DFT results

NaY(CO3)2 in C2/c by DFT (r2SCAN) -> electron effective mass along b 1.0 m0, me* at 19° from the ab-plane normal 1.1 m0, effective mass of electrons at an angle of 19° to the crystallographic a axis 1.7 m0
SrSi6N8 in Imm2 by DFT (r2SCAN) -> electron effective mass along b 0.97 m0, electron effective mass along a 1.2 m0, electron m* (∥ c) 3.7 m0
NbVIr2Ge2 in Pm by DFT (r2SCAN) -> conduction-band effective mass normal to the (001) plane 0.36 m0, electron effective mass along b 0.47 m0, electron effective mass along a 0.47 m0
KBeScF6 in P21/m by DFT (r2SCAN) -> electron effective mass along b 3.2 m0, me* at 7° from the ab-plane normal 49 m0